Computed values

InGa2Sb3 (C222_1, No. 20); PET-OMat-S (machine-learned potential); unit-cell volume 769.8 Å³; number of formula units Z 4
Cu2Ag2TiTe4 (C2); HSE06 hybrid DFT; volume of the conventional unit cell (18 atoms) 481.7 Å³